Calculated properties

r²SCAN run on IrCu₆Zn₁₀ [No. 162] finished: iridium 5d density of states at the Fermi energy per eV per iridium atom = 0.87, copper 3d density of states at the Fermi energy per eV per copper atom = 0.092, zinc 3d density of states at the Fermi energy per eV per zinc atom = 0.008
r²SCAN run on Y₂MnAl₃ [No. 166] finished: yttrium 4d density of states at the Fermi energy per eV per yttrium atom = 0.77, manganese 3d density of states at the Fermi energy per eV per manganese atom = 0.44, aluminum 3p density of states at the Fermi energy per eV per aluminum atom = 0.23
r²SCAN run on CoSi2 [Cmce] finished: cobalt 3d density of states at the Fermi energy per eV per cobalt atom = 0.36, silicon 3p density of states at the Fermi energy per eV per silicon atom = 0.11
r²SCAN run on Sr₃Au₂Al₄ [No. 12] finished: strontium 4d density of states at the Fermi energy per eV per strontium atom = 0.50, gold 5d density of states at the Fermi energy per eV per gold atom = 0.082, aluminum 3p density of states at the Fermi energy per eV per aluminum atom = 0.53
r²SCAN run on Cu3HfS4 [Amm2] finished: copper 3d density of states at the Fermi energy per eV per copper atom = 0.57, hafnium 5d density of states at the Fermi energy per eV per hafnium atom = 0.13, sulfur 3p density of states at the Fermi energy per eV per sulfur atom = 0.50
r²SCAN run on ScZr₂NiCu₂In₃ [No. 38] finished: scandium 3d density of states at the Fermi energy per eV per scandium atom = 0.61, zirconium 4d density of states at the Fermi energy per eV per zirconium atom = 1.09, nickel 3d density of states at the Fermi energy per eV per nickel atom = 0.27, copper 3d density of states at the Fermi energy per eV per copper atom = 0.16, indium 5s density of states at the Fermi energy per eV per indium atom = 0.010, indium 5p density of states at the Fermi energy per eV per indium atom = 0.16
r²SCAN run on Nb₃V₂Mo [No. 65] finished: niobium 4d density of states at the Fermi energy per eV per niobium atom = 0.67, vanadium 3d density of states at the Fermi energy per eV per vanadium atom = 0.96, molybdenum 4d density of states at the Fermi energy per eV per molybdenum atom = 0.51
r²SCAN run on Zr₃NbBi [No. 12] finished: zirconium 4d density of states at the Fermi energy per eV per zirconium atom = 0.70, niobium 4d density of states at the Fermi energy per eV per niobium atom = 0.99, bismuth 6s density of states at the Fermi energy per eV per bismuth atom = 0.014, bismuth 6p density of states at the Fermi energy per eV per bismuth atom = 0.13
r²SCAN run on MgZr₂TiN [No. 123] finished: zirconium 4d density of states at the Fermi energy per eV per zirconium atom = 0.73, titanium 3d density of states at the Fermi energy per eV per titanium atom = 0.60, nitrogen 2p density of states at the Fermi energy per eV per nitrogen atom = 0.050
r²SCAN run on AcNi₃Cu₂ [No. 191] finished: actinium 6d density of states at the Fermi energy per eV per actinium atom = 0.35, actinium 5f density of states at the Fermi energy per eV per actinium atom = 0.072, nickel 3d density of states at the Fermi energy per eV per nickel atom = 0.68, copper 3d density of states at the Fermi energy per eV per copper atom = 0.074
r²SCAN run on Li₂SrAg₂Sb₂ [No. 166] finished: strontium 4d density of states at the Fermi energy per eV per strontium atom = 0.13, silver 4d density of states at the Fermi energy per eV per silver atom = 0.014, antimony 5s density of states at the Fermi energy per eV per antimony atom = 0.003, antimony 5p density of states at the Fermi energy per eV per antimony atom = 0.089
r²SCAN run on Ti₂SnC MAX phase finished: titanium 3d density of states at the Fermi energy per eV per titanium atom = 0.71, tin 5s density of states at the Fermi energy per eV per tin atom = 0.018, tin 5p density of states at the Fermi energy per eV per tin atom = 0.19, carbon 2p density of states at the Fermi energy per eV per carbon atom = 0.045